Calculated properties

When Cu<sub>2</sub>TeS<sub>3</sub> (#9) is calculated with r2SCAN, the refractive index for light polarized at θ = 16° from z and φ = 180° from x is 3.152, the refractive index for light polarized along the b axis is 3.534 and the refractive index for light polarized at θ = 74° from z and φ = 0° from x is 3.541.